Computed values

rhombohedral NdNaSe2 in R-3m, rhombohedral / r²SCAN+rVV10 shifted to the HSE06 gap / refractive index at 589 nm (across c): 2.62 / refractive index at 589 nm (along c): 2.44